Calculations on CuZn2GaSe4 (R3m) with r2SCAN yield an absorption cross section per unit volume of a small sphere in water from 400 to 700 nm of 5.4 μm²/μm³ and an absorption cross section per unit volume of a small sphere in water from 700 to 1350 nm of 8.5 μm²/μm³.

Calculations on Ge4La2Rh3Ta (P-4m2, No. 115) with r2SCAN yield an absorption cross section per unit volume of a small sphere in water from 400 to 700 nm of 17 μm²/μm³ and an absorption cross section per unit volume of a small sphere in water from 700 to 1350 nm of 5.7 μm²/μm³.